Calculated properties

We ran r²SCAN on Sr2LuBiO6 (space group P21/c) and found that its elastic constant C46 is 2.6 GPa.

When KLi2ScCl6 (space group R3) is calculated with r²SCAN, the me* is 24.00 m₀.

When iron titanium niobium oxide (FeTiNbO₆) (space group P4₂nm) is calculated with HSE06, the calculated band gap Eg is 3.32 eV.

We ran r²SCAN+rVV10 on cesium copper americium selenide (CsCuAm₂Se₄) (space group Cmcm) and found that its absolute value of the nuclear quadrupole coupling constant of copper is 9.61 MHz and its position of the highest-frequency peak in the copper NQR spectrum is 5.23 MHz.

We ran LDA on TiSi (space group P4/mmm) and found that its lowest q = 0 optical phonon frequency ν_opt (minus sign if imaginary) is 232.5 cm-1.

We ran r²SCAN+rVV10 on MnC₁₀O₂N₈H₈ (space group P1̄) and found that its mh* (DOS) is 10 m₀, its effective density of states at the valence band edge at 300 K is 8.5e+20 cm^-3 and its valence-band separation Ev1 − Ev2 within the VBM spin channel is 0.00 eV.

We ran PBEsol on strontium copper oxide (SrCu₂O₂) (space group I4₁/amd) (-2% uniaxial strain along [001]) and found that its lowest q = 0 optical phonon frequency ν_opt (minus sign if imaginary) is 51.26 cm-1, its average high-frequency dielectric constant is 6.288, its long-wavelength refractive index n∞ averaged over polarisation directions is 2.508 and its ne − no is -0.067.

We ran r²SCAN on lanthanum cobalt palladium germanide (LaCoPdGe₂) (space group I4̄m2) and found that its total magnetic moment per atom is 0.00 μ_B/atom.

When In4P3Bi (space group P-43m) is calculated with r²SCAN, the volume per atom is 28.6 Å³/atom.

When Co2CuGe (space group I4/mmm) is calculated with r²SCAN, the imaginary part of the interband dielectric function at 0.5 eV is 60, the imaginary part of the interband dielectric function at 0.75 eV is 42, the imaginary part of the interband dielectric function at 1 eV is 33, the imaginary part of the interband dielectric function at 1.25 eV is 35, the imaginary part of the interband dielectric function at 1.5 eV is 26 and the imaginary part of the interband dielectric function at 2 eV is 19.

When PbCs₂Cl₂At₂ (space group I4/mmm) (at 3 GPa) is calculated with PBEsol, the volume per atom is 38.0 Å³/atom.

When the La-Zn-Sn compound La₅ZnSn₃ (space group P6₃/mcm) is calculated with r²SCAN, the total spin moment M_spin with spin–orbit coupling (SOC) is 2.35 μB per formula unit.

When holes in Ba3Ga2Sb4 (space group C2/m) is calculated with HSE06 with spin–orbit coupling, the max. power factor/τ (T = 300 K) is 4.7 ×10¹⁰ W/(m K² s), the max. power factor/τ (T = 600 K) is 8.9 ×10¹⁰ W/(m K² s) and the max. power factor/τ (T = 900 K) is 7.6 ×10¹⁰ W/(m K² s).

We ran r²SCAN on ZnAuF5 (space group P-1) and found that its formation energy is -1.79 eV atom⁻¹.

When lanthanum copper hafnium sulfide (La₂CuHfS₅) (space group Cmc2₁) is calculated with HSE06, the calculated band gap Eg is 0.00 eV.

When the Ag-Au-In compound Ag₄Au₂In (space group C2/m) is calculated with r²SCAN, the orbital-resolved DOS at EF for Ag 4d (eV⁻¹ per Ag atom) is 0.047, the orbital-resolved DOS at EF for Au 5d (eV⁻¹ per Au atom) is 0.072, the orbital-resolved DOS at EF for In 5s (eV⁻¹ per In atom) is 0.11 and the orbital-resolved DOS at EF for In 5p (eV⁻¹ per In atom) is 0.66.

When IrO₂(100) [P4₂/mnm] grown on ZnF₂(100) [P4₂/mnm], lattice match 4 is calculated with r²SCAN+rVV10, the minimum distance across the interface d_min is 1.94 Å and the interfacial dipole shift is -0.237 eV.

We ran r²SCAN on cadmium manganese gallium sulfide (CdMnGa₄S₈) (space group P4̄) and found that its volume per atom is 22.4 Å³/atom.

When Ti3FePd12 (space group P4/mmm) is calculated with r²SCAN, the calculated band gap Eg is 0.00 eV.

When zinc beryllium selenide (Zn₃BeSe₄) (space group P4̄3m) (at 600 K) is calculated with r²SCAN, the frequency at which the normalised accumulated lattice thermal conductivity reaches 50% is 53 cm-1 and the frequency at which the normalised accumulated lattice thermal conductivity reaches 90% is 99 cm-1.

When the Mg-Ir-Cu compound MgIr₂Cu (space group C2/m) is calculated with r²SCAN, the resistivity × MFP, worst axis is 18.1 ×10⁻¹⁶ Ω m².

We ran r²SCAN on the Ba-Rh-Ag-Au compound Ba₆RhAg₂Au (space group P2₁/c) and found that its volume per atom is 41.2 Å³/atom.

We ran r²SCAN+U on a neutral vacant oxygen site (Va_O) in orthorhombic VGdO₃ (O-rich) and found that its formation energy is 6.34 eV.

We ran r²SCAN+U on lithium manganese oxide (Li₅Mn₆O₁₂) (space group P1) and found that its valence-band separation Ev1 − Ev2 within the VBM spin channel is 0.04 eV.